Calculated properties

Sc$_{2}$O$_{2}$Se [P$\bar{3}$m1] by vdW-DF3-opt2 → conventional cell volume 71.15 Å³, number of atoms in the cell 5